Task: estimate the r²SCAN result for K2Li2ZrS4 (space group C2/m).
Answer: electrons per atom (filled shells, K 3p) 6.0, band centre from the valence band top (filled shells, K 3p) -13.20 eV, electrons per atom (filled shells, Zr 4d) 2.5, electrons per atom (filled shells, S 3p) 5.1 and band centre from the valence band top (filled shells, S 3p) -1.67 eV

Task: estimate the r²SCAN result for BiCuO2 (space group R-3m).
Answer: electrons per atom (filled shells, Bi 6s) 1.8, band centre from the valence band top (filled shells, Bi 6s) -9.45 eV, electrons per atom (filled shells, Bi 6p) 1.3, band centre from the valence band top (filled shells, Bi 6p) -4.91 eV, electrons per atom (filled shells, Cu 3d) 9.6 and band centre from the valence band top (filled shells, Cu 3d) -1.45 eV

Task: estimate the r²SCAN result for RbCa(CO3)F (space group P-62m).
Answer: electrons per atom (filled shells, F 2p) 5.8 and band centre from the valence band top (filled shells, F 2p) -2.96 eV

Q: What does r²SCAN give for HfCoRhCu (space group Pmmm)?
A: The electrons per atom (filled shells, Hf 5d) is 3.1, the band centre from the Fermi level (filled shells, Hf 5d) is -3.27 eV, the electrons per atom (filled shells, Co 3d) is 7.9, the band centre from the Fermi level (filled shells, Co 3d) is -2.00 eV, the electrons per atom (filled shells, Rh 4d) is 8.4 and the band centre from the Fermi level (filled shells, Rh 4d) is -3.10 eV.

Task: estimate the r²SCAN result for CaPt3Al5 (space group Cmcm).
Answer: electrons per atom (filled shells, Pt 5d) 9.1, band centre from the Fermi level (filled shells, Pt 5d) -4.16 eV, electrons per atom (filled shells, Al 3p) 2.3 and band centre from the Fermi level (filled shells, Al 3p) -3.95 eV

Task: estimate the r²SCAN result for Ag5GaAl6 (space group C2/m).
Answer: electrons per atom (filled shells, Ag 4d) 9.7, band centre from the Fermi level (filled shells, Ag 4d) -5.80 eV, electrons per atom (filled shells, Ga 4s) 1.2, band centre from the Fermi level (filled shells, Ga 4s) -6.17 eV, electrons per atom (filled shells, Ga 4p) 2.2 and band centre from the Fermi level (filled shells, Ga 4p) -4.35 eV

Q: What does r²SCAN give for Sr2Pt4ZnGe3 (space group P-4m2)?
A: The electrons per atom (filled shells, Pt 5d) is 9.1, the band centre from the Fermi level (filled shells, Pt 5d) is -3.61 eV, the electrons per atom (filled shells, Zn 3d) is 10, the band centre from the Fermi level (filled shells, Zn 3d) is -7.49 eV, the electrons per atom (filled shells, Ge 4s) is 1.6 and the band centre from the Fermi level (filled shells, Ge 4s) is -9.09 eV.

Q: What does r2SCAN+rVV10 give for Li2HPO3·H2O (space group P21/c)?
A: The electrons per atom (filled shells, H 1s) is 0.6, the band centre from the valence band top (filled shells, H 1s) is -4.62 eV, the electrons per atom (filled shells, P 3p) is 1.5, the band centre from the valence band top (filled shells, P 3p) is -4.66 eV, the electrons per atom (filled shells, O 2p) is 5.1 and the band centre from the valence band top (filled shells, O 2p) is -2.29 eV.

Task: estimate the r2SCAN+rVV10 result for Ta3SeI3Br4 (space group P3m1).
Answer: electrons per atom (filled shells, Ta 5d) 3.9, band centre from the valence band top (filled shells, Ta 5d) -2.47 eV, electrons per atom (filled shells, Se 4p) 4.3, band centre from the valence band top (filled shells, Se 4p) -3.17 eV, electrons per atom (filled shells, I 5p) 5.2 and band centre from the valence band top (filled shells, I 5p) -2.82 eV

Q: What does r2SCAN+U give for Sr2CaCu6(BO3)6 (space group C2)?
A: The electrons per atom (filled shells, Cu 3d) is 9.2, the band centre from the valence band top (filled shells, Cu 3d) is -3.40 eV, the electrons per atom (filled shells, B 2p) is 1.0, the band centre from the valence band top (filled shells, B 2p) is -4.86 eV, the electrons per atom (filled shells, O 2p) is 5.1 and the band centre from the valence band top (filled shells, O 2p) is -3.41 eV.

Task: estimate the r²SCAN result for YMgAu4Ga2 (space group R-3m).
Answer: electrons per atom (filled shells, Ga 4p) 2.6 and band centre from the Fermi level (filled shells, Ga 4p) -3.63 eV

Task: estimate the r2SCAN+U result for MnRhO4 (space group I41md).
Answer: electrons per atom (filled shells, Mn 3d) 4.8, band centre from the Fermi level (filled shells, Mn 3d) -4.94 eV, electrons per atom (filled shells, Rh 4d) 6.9, band centre from the Fermi level (filled shells, Rh 4d) -3.63 eV, electrons per atom (filled shells, O 2p) 4.9 and band centre from the Fermi level (filled shells, O 2p) -4.20 eV

Q: What does r²SCAN give for Ti3Cu4In2 (space group P-3m1)?
A: The electrons per atom (filled shells, In 5p) is 3.0 and the band centre from the Fermi level (filled shells, In 5p) is -3.26 eV.

Task: estimate the r2SCAN+rVV10 result for AuInBi (space group C2/m).
Answer: electrons per atom (filled shells, Au 5d) 9.6, band centre from the Fermi level (filled shells, Au 5d) -5.15 eV, electrons per atom (filled shells, In 5s) 1.3, band centre from the Fermi level (filled shells, In 5s) -5.73 eV, electrons per atom (filled shells, In 5p) 2.0 and band centre from the Fermi level (filled shells, In 5p) -3.79 eV

Task: estimate the r2SCAN+rVV10 result for Cs3Rb2CuSb2 (space group R-3m).
Answer: electrons per atom (filled shells, Cs 5p) 6.0, band centre from the valence band top (filled shells, Cs 5p) -10.10 eV, electrons per atom (filled shells, Rb 4p) 6.0, band centre from the valence band top (filled shells, Rb 4p) -12.72 eV, electrons per atom (filled shells, Cu 3d) 9.8 and band centre from the valence band top (filled shells, Cu 3d) -1.99 eV

Q: What does r²SCAN give for Ca2Zn4InAl3 (space group P-4m2)?
A: The electrons per atom (filled shells, Zn 3d) is 9.9, the band centre from the Fermi level (filled shells, Zn 3d) is -7.56 eV, the electrons per atom (filled shells, In 5s) is 1.3, the band centre from the Fermi level (filled shells, In 5s) is -5.93 eV, the electrons per atom (filled shells, In 5p) is 2.9 and the band centre from the Fermi level (filled shells, In 5p) is -3.06 eV.

Task: estimate the r²SCAN result for Mg3NiIn (space group Pmma).
Answer: electrons per atom (filled shells, Ni 3d) 9.2, band centre from the Fermi level (filled shells, Ni 3d) -1.61 eV, electrons per atom (filled shells, In 5s) 1.5, band centre from the Fermi level (filled shells, In 5s) -5.75 eV, electrons per atom (filled shells, In 5p) 3.2 and band centre from the Fermi level (filled shells, In 5p) -2.95 eV

Q: What does r²SCAN give for Zr8NbBi2 (space group C2/m)?
A: The electrons per atom (filled shells, Bi 6p) is 3.6 and the band centre from the Fermi level (filled shells, Bi 6p) is -3.55 eV.

Q: What does r²SCAN give for LaY5Ag6 (space group Cmmm)?
A: The electrons per atom (filled shells, La 5d) is 2.5, the band centre from the Fermi level (filled shells, La 5d) is -1.84 eV, the electrons per atom (filled shells, La 4f) is 0.2, the band centre from the Fermi level (filled shells, La 4f) is -1.65 eV, the electrons per atom (filled shells, Y 4d) is 2.1 and the band centre from the Fermi level (filled shells, Y 4d) is -1.87 eV.

Task: estimate the r2SCAN+rVV10 result for TiTaTe4 (space group P-3m1).
Answer: electrons per atom (filled shells, Ti 3d) 2.8, band centre from the Fermi level (filled shells, Ti 3d) -2.39 eV, electrons per atom (filled shells, Ta 5d) 4.1, band centre from the Fermi level (filled shells, Ta 5d) -2.90 eV, electrons per atom (filled shells, Te 5s) 1.8 and band centre from the Fermi level (filled shells, Te 5s) -11.50 eV

Task: estimate the r²SCAN result for HgCrO4 (space group Cmcm).
Answer: electrons per atom (filled shells, Hg 5d) 9.8, band centre from the valence band top (filled shells, Hg 5d) -4.91 eV, electrons per atom (filled shells, Cr 3d) 3.9, band centre from the valence band top (filled shells, Cr 3d) -4.06 eV, electrons per atom (filled shells, O 2p) 4.7 and band centre from the valence band top (filled shells, O 2p) -2.77 eV

Q: What does r²SCAN give for La2MgNi3Sn4 (space group P-4m2)?
A: The electrons per atom (filled shells, La 5d) is 2.3, the band centre from the Fermi level (filled shells, La 5d) is -2.26 eV, the electrons per atom (filled shells, La 4f) is 0.2, the band centre from the Fermi level (filled shells, La 4f) is -1.47 eV, the electrons per atom (filled shells, Ni 3d) is 8.9 and the band centre from the Fermi level (filled shells, Ni 3d) is -1.66 eV.

Q: What does r²SCAN give for Ti6IrGa (space group Pm-3)?
A: The electrons per atom (filled shells, Ga 4p) is 2.8 and the band centre from the Fermi level (filled shells, Ga 4p) is -2.63 eV.

Task: estimate the r²SCAN result for Cr2NiRh (space group Pmmn).
Answer: electrons per atom (filled shells, Cr 3d) 5.0, band centre from the Fermi level (filled shells, Cr 3d) -2.16 eV, electrons per atom (filled shells, Ni 3d) 8.8, band centre from the Fermi level (filled shells, Ni 3d) -2.11 eV, electrons per atom (filled shells, Rh 4d) 8.3 and band centre from the Fermi level (filled shells, Rh 4d) -3.17 eV